First-principles data

- glassy Hf–Si–O (16.7 at.% Hf, 16.7 at.% Si and 66.7 at.% O), C_O, mean value for the sites sampled: HSE (remark: this method missed its lab check; a learned potential made the glass) unrelaxed charge transition level from E_VBM, +2 → +1 in the +2 geometry 4.33 eV, +2 → +1 charge transition level below the conduction band bottom, atoms fixed in the relaxed structure of charge state +2 1.64 eV, unrelaxed charge transition level from E_VBM, +1 → +2 in the +1 geometry 0.80 eV, +1 → +2 charge transition level below the conduction band bottom, atoms fixed in the relaxed structure of charge state +1 5.14 eV, unrelaxed charge transition level from E_VBM, +1 → 0 in the +1 geometry 4.67 eV, +1 → 0 charge transition level below the conduction band bottom, atoms fixed in the relaxed structure of charge state +1 1.27 eV
- amorphous Al2O3, N on O's site, mean over sites: HSE (remark: this method missed its lab check; a learned potential made the glass; only 1 of 6 sites gave a value) unrelaxed charge transition level from E_VBM, +1 → 0 in the +1 geometry 4.94 eV, +1 → 0 charge transition level below the conduction band bottom, atoms fixed in the relaxed structure of charge state +1 0.58 eV, unrelaxed charge transition level from E_VBM, 0 → +1 in the 0 geometry -0.31 eV, 0 → +1 charge transition level below the conduction band bottom, atoms fixed in the relaxed structure of charge state 0 5.98 eV
- glassy Ga–O (40 at.% Ga and 60 at.% O), S_Ga, mean value for the sites sampled: HSE (remark: this method missed its lab check; a learned potential made the glass) unrelaxed charge transition level from E_VBM, +2 → +1 in the +2 geometry 3.30 eV, +2 → +1 charge transition level below the conduction band bottom, atoms fixed in the relaxed structure of charge state +2 0.45 eV, unrelaxed charge transition level from E_VBM, 0 → +1 in the 0 geometry 1.14 eV, 0 → +1 charge transition level below the conduction band bottom, atoms fixed in the relaxed structure of charge state 0 2.61 eV
- glassy Al–Mg–O (28.6 at.% Al, 14.3 at.% Mg and 57.1 at.% O), Cl_i, mean value for the sites sampled: HSE (remark: this method missed its lab check; a learned potential made the glass; often inside a band) unrelaxed charge transition level from E_VBM, +1 → 0 in the +1 geometry 5.23 eV, +1 → 0 charge transition level below the conduction band bottom, atoms fixed in the relaxed structure of charge state +1 -0.05 eV